Calculated properties

| compound | space group | method | result |
|---|---|---|---|
| NaAlH4 | I4_1/a, #88 | r²SCAN | abs(C_Q) for Al 3.32 MHz; highest pure quadrupole resonance frequency of aluminum 0.997 MHz; principal EFG component V_zz at the H site 0.94 ×10²¹ V/m²; η_Q(H) 0.13; abs(C_Q) for H 0.065 MHz; highest pure quadrupole resonance frequency of hydrogen 0.051 MHz |
| CaLa6OsI12 | R-3 | r²SCAN+rVV10 | abs(C_Q) for La 20.9 MHz; highest pure quadrupole resonance frequency of lanthanum 4.38 MHz |
| SrIr6Ge3Si | P-6m2, #187 | r²SCAN | abs(C_Q) for Ge 32.6 MHz; highest pure quadrupole resonance frequency of germanium 5.17 MHz; η_Q(Si) 0.00 |
| BaSrPd4Ge2 | P-6m2, #187 | r²SCAN | abs(C_Q) for Sr 51.8 MHz; highest pure quadrupole resonance frequency of strontium 8.64 MHz; principal EFG component V_zz at the Ge site 8.40 ×10²¹ V/m²; η_Q(Ge) 0.00; abs(C_Q) for Ge 39.8 MHz; highest pure quadrupole resonance frequency of germanium 6.63 MHz |
| Mn2O2Se | I4/mmm | r²SCAN | abs(C_Q) for O 2.86 MHz; highest pure quadrupole resonance frequency of oxygen 0.858 MHz; principal EFG component V_zz at the Se site -34.2 ×10²¹ V/m²; η_Q(Se) 0.02 |
| InCrSe2 | R3m | r²SCAN | abs(C_Q) for Cr 3.47 MHz; highest pure quadrupole resonance frequency of chromium 1.73 MHz |
| ZrTi2Nb | Pmma | r²SCAN | abs(C_Q) for Ti 6.32 MHz; highest pure quadrupole resonance frequency of titanium 1.31 MHz; principal EFG component V_zz at the Nb site 9.56 ×10²¹ V/m²; η_Q(Nb) 0.11; abs(C_Q) for Nb 74.0 MHz; highest pure quadrupole resonance frequency of niobium 12.3 MHz |
| NH4InI3 | Pmm2, #25 | r²SCAN+rVV10 | abs(C_Q) for In 45.8 MHz; highest pure quadrupole resonance frequency of indium 7.62 MHz |
| BaMn3As3 | P6_3/m, #176 | r²SCAN | abs(C_Q) for Mn 16.1 MHz; highest pure quadrupole resonance frequency of manganese 4.76 MHz; principal EFG component V_zz at the As site -3.22 ×10²¹ V/m²; η_Q(As) 0.85; abs(C_Q) for As 24.2 MHz; highest pure quadrupole resonance frequency of arsenic 13.5 MHz |
| SrBiIn2O6 | R3 | r²SCAN | abs(C_Q) for Bi 101 MHz; highest pure quadrupole resonance frequency of bismuth 16.8 MHz |
| Sc2ZrSnB | P4/mmm | r²SCAN | abs(C_Q) for B 0.246 MHz; highest pure quadrupole resonance frequency of boron 0.123 MHz |
| Ti3MnRh2Ga3 | P-62m | r²SCAN | abs(C_Q) for Mn 17.6 MHz; highest pure quadrupole resonance frequency of manganese 5.27 MHz; principal EFG component V_zz at the Rh site 5.24 ×10²¹ V/m²; η_Q(Rh) 0.00; principal EFG component V_zz at the Ga site 4.66 ×10²¹ V/m²; η_Q(Ga) 0.37 |
| ilmenite-type CoTiO3 | - | r²SCAN+U | abs(C_Q) for Ti 17.0 MHz; highest pure quadrupole resonance frequency of titanium 3.64 MHz; principal EFG component V_zz at the O site -2.73 ×10²¹ V/m²; η_Q(O) 0.78; abs(C_Q) for O 1.69 MHz; highest pure quadrupole resonance frequency of oxygen 0.464 MHz |
| Na3Li2I3Br2 | I4/mmm, #139 | r²SCAN+rVV10 | abs(C_Q) for Br 21.0 MHz; highest pure quadrupole resonance frequency of bromine 10.5 MHz |
| Hf2ZnIn | I4/mmm, #139 | r²SCAN | abs(C_Q) for Zn 14.6 MHz; highest pure quadrupole resonance frequency of zinc 4.38 MHz; principal EFG component V_zz at the In site -10.9 ×10²¹ V/m²; η_Q(In) 0.00; abs(C_Q) for In 203 MHz; highest pure quadrupole resonance frequency of indium 33.9 MHz |
| MnPd4Cu2Te | R-3m | r²SCAN | abs(C_Q) for Cu 5.85 MHz; highest pure quadrupole resonance frequency of copper 2.92 MHz |